| Formula | Space group | Functional | θ_D^el [K] |
|---|---|---|---|
| HfTiMoNi | F-43m | DFT-PBEsol | 367.8 |
| GaGeSb | P-3m1 | DFT-PBEsol | 264.3 |